DFT results

DFT-HSE06 run on NaBa2ReO6 [Fm-3m], (111) surface, ending in half a plane of Na over Ba, from the bulk band edges finished: surface IP = 4.67 eV
N12 run on RbAu3Si [R3m], +1.5% biaxial strain in the (11-20) plane, other dimensions held (remark: doubtful: the gap is so narrow that the bands may be crossed or inverted) finished: computed smallest direct gap = 0.126 eV
DFT-PBEsol run on Mn3Si [P63/mmc], spins parallel finished: magnetization M = 0.97 μB/atom
r2SCAN+rVV10 shifted to the HSE06 gap run on C₇H₄Ag₂O₆S [P-1] finished: refractive index at 589 nm in a direction 21° from the b axis = 1.68, refractive index n at 23° from [100] (λ = 589 nm) = 1.96, refractive index n for 589 nm light polarised at 36° to the c axis = 2.08
DFT-HSE06 run on NiAs-type BaO [P63/mmc] finished: atomic volume = 20.4 Å³/atom
DFT-r2SCAN run on MgAgAs-type hafnium nickel tin finished: band-gap shift per unit pressure = 5.3 meV/GPa, computed derivative of the band gap with respect to ln V = -0.74 eV, computed direct-gap volume deformation potential aV = 0.21 eV, bulk modulus = 138 GPa
DFT-HSE06 run on C₁₀H₈Hg₂N₆S₄ [C2/c] finished: computed monolayer energy gap = 4.15 eV
r2SCAN+U+rVV10 shifted to the HSE06 gap run on NH₄WCl₆ [C2/c] finished: computed onset energy in excess of the band gap Eg = 0.15 eV, threshold energy for direct absorption of 10 per micrometer = 2.52 eV, direct contribution to the absorption coefficient at 589 nm = 0.41 per μm, ideal solar cell efficiency for a 0.5 μm thick absorber with direct absorption only = 20.3 %
DFT-r2SCAN run on La₃YCu₂ [Pmc2₁] finished: DOS at the Fermi level = 0.85 per eV per atom
DFT-r2SCAN run on La₃Mg₂Ag [Cmmm] finished: unscreened free-carrier plasma energy ħω_p = 2.91 eV, lowest principal unscreened plasma frequency = 2.86 eV, lowest bulk plasmon energy = 10.48 eV, localized surface plasmon resonance quality factor −ε1/ε2 at 633 nm = 0.48, percentage of solar radiation absorbed by an opaque slab = 39 %, light transmittance τv of a 10 nm layer = 29 %
SCAN+rVV10 run on Ba₄PbO₅ [I4], ε_biax = +3% in the (001) plane finished: strain energy Es = 14.57 meV per atom, direction-averaged in-plane stress σip (positive for tension) = 3.776 GPa
r2SCAN+rVV10 with HSE06 band edges run on 1L-WS₂ contacted by gold(111) (remark: this method failed a lab check: a barrier's change between two contacts, against spectra) finished: electron barrier height = 0.798 eV, hole barrier height = 1.27 eV